DFT results

crystal & space group & functional & result \\
\hline
Ca₂Ru₃O₈ & C2/m & r²SCAN & unit cell volume (26 atoms) 321.5 Å³ \\
TiGeO₄ & Cmmm & PBE & unit cell volume (Z = 2) 123.0 Å³ \\